| compound | space group | functional | vibrational entropy at 298 K (PBEsol) [J/(mol K)] | min ω$_{ph}$(q) over cell-doubling q (PBEsol, < 0 if imaginary) [cm-1] | highest Γ-point phonon frequency without LO-TO splitting (PBEsol) [cm-1] | mean vibrational frequency calculated with the PBEsol functional [cm-1] | PBEsol zero-point energy [meV atom⁻¹] | ω$_{upper}$/ω$_{lower}$ for the first phonon band gap (PBEsol, 1 if none) |
|---|---|---|---|---|---|---|---|---|
| potassium lithium chromium fluoride (K$_2$LiCrF$_6$) | Fm-3m, no. 225 | PBEsol, harmonic | 259 | 74 | 538 | 253 | 47.0 | 1.08 |